Simulation summary

PBEsol gives MnP-type nickel monosilicide (+2.25% shear deformation between [001] and [010]) an average DOS within approximately ±0.2 eV of the Fermi level of 0.265 states/eV per atom, a strain energy E_s of 2.189 meV/atom and a shear stress component of 2.622 GPa. PBEsol gives a (010) thin film of Au₄AgSn (roughly 13 angstroms thick, using the ordered phase's crystallographic axes, outermost gold atoms replaced by indium) an average DOS within approximately ±0.2 eV of the Fermi level of 0.329 states/eV per atom. r2SCAN+rVV10 predicts that a (001)-oriented surface of Ba₂ScO₄ in I4/mmm, no. 139 (6.6 Å slab) has an average DOS within approximately ±0.2 eV of the Fermi level of 1.303 states/eV per atom. HSE06 gives Ti4PbSiN2 in P2/m an average DOS within approximately ±0.2 eV of the Fermi level of 0.355 states/eV per atom. optPBE-vdW gives WMoRuNi in Pmmm, no. 47 an average DOS within approximately ±0.2 eV of the Fermi level of 0.622 states/eV per atom and a mean Fermi speed of 4.863 10⁵ m/s. PBEsol predicts that ScHfCoNi in F-43m (+2.25% shear strain between [001] and [110]) has an average DOS within approximately ±0.2 eV of the Fermi level of 0.848 states/eV per atom, a mean Fermi speed of 4.117 10⁵ m/s, a strain energy E_s of 1.311 meV/atom and a shear stress component of 1.251 GPa. PBEsol predicts that CaTi₂Ga₄ in I4/mmm, no. 139 (remark: doubtful: the average over energy may be far from the value at the Fermi level itself, and can even change the other way) has an average DOS within approximately ±0.2 eV of the Fermi level of 0.782 states/eV per atom. r²SCAN predicts that PtAl₃ in P6₃/mmc, no. 194 (remark: doubtful) has an average DOS within approximately ±0.2 eV of the Fermi level of 0.383 states/eV per atom.